{"formula": "triclinic Co1 Fe1 O7 P2", "sg": "P1, no. 1", "xc": "r²SCAN+U", "dNN(P–O) [Å]": 1.51, "dNN(Co–O) [Å]": 2.00, "dNN(Fe–O) [Å]": 2.04}
{"formula": "Zr4CBi2N", "sg": "P-3m1", "xc": "r²SCAN", "dNN(Zr–N) [Å]": 2.31, "dNN(Zr–C) [Å]": 2.34, "dNN(Zr–Bi) [Å]": 3.07}
{"formula": "trigonal Cs1 I6 Ti1 Tl1", "sg": "P312, no. 149", "xc": "r²SCAN+rVV10", "dNN(Ti–I) [Å]": 2.76, "dNN(Tl–I) [Å]": 3.39, "dNN(Cs–I) [Å]": 3.72}
{"formula": "monoclinic ordered Ca3Sb1.5P0.5", "sg": "P2_1/c, no. 14", "xc": "r²SCAN+rVV10", "dNN(Ca–P) [Å]": 2.80, "dNN(Ca–Sb) [Å]": 3.03}
{"formula": "orthorhombic In1 Li2", "sg": "Cmcm, no. 63", "xc": "r²SCAN", "dNN(Li–In) [Å]": 2.82, "closest Li–Li contact distance [Å]": 2.82}
{"formula": "KThReN4", "sg": "P21/m", "xc": "r²SCAN", "dNN(Re–N) [Å]": 1.78, "dNN(Th–N) [Å]": 2.40, "dNN(K–N) [Å]": 2.80}
{"formula": "rhombohedral Mo3 Si2 V3", "sg": "R32, no. 155", "xc": "r²SCAN", "dNN(V–Mo) [Å]": 2.39, "dNN(V–Si) [Å]": 2.63}
{"formula": "Y4Ni3Ga", "sg": "Pmm2", "xc": "r²SCAN", "closest Ni–Ni contact distance [Å]": 2.54, "dNN(Ni–Ga) [Å]": 2.58, "dNN(Y–Ni) [Å]": 2.80}
{"formula": "monoclinic O4 Pt1 Rb4", "sg": "C2/m, no. 12", "xc": "r²SCAN", "dNN(Pt–O) [Å]": 1.94, "dNN(Rb–O) [Å]": 2.78}
{"formula": "tetragonal Ag1 Ba2 O6 Pu1", "sg": "I4/m, no. 87", "xc": "r²SCAN+U", "dNN(Pu–O) [Å]": 2.01, "dNN(Ag–O) [Å]": 2.35, "dNN(Ba–O) [Å]": 2.77}
{"formula": "RbBa2SbO5", "sg": "Immm", "xc": "r²SCAN", "dNN(Sb–O) [Å]": 2.00, "dNN(Ba–O) [Å]": 2.61, "dNN(Rb–O) [Å]": 3.15}
{"formula": "tetragonal N2 Sr6 Te3", "sg": "I4/mmm, no. 139", "xc": "r²SCAN+rVV10", "dNN(Sr–N) [Å]": 2.34, "dNN(Sr–Te) [Å]": 3.38}